{"compound": "ZnAsS3", "space_group": "C2/m, monoclinic", "method": "rVV10", "orientationally averaged effective hole mass (harmonic average) [mₑ]": 0.700, "shear modulus (VRH average) [GPa]": 15.76, "Young's modulus (Voigt–Reuss–Hill average) [GPa]": 41.06, "Poisson's ratio νH in the Hill approximation": 0.303}
{"compound": "Y4GeO8", "space_group": "Pnma", "system": "Ce on Y's site, site 4c at 0.02 0.25 0.03, in the growth that favours it most", "method": "r²SCAN with HSE06 band edges", "formation energy for EF in the middle of the band gap [eV]": -0.07}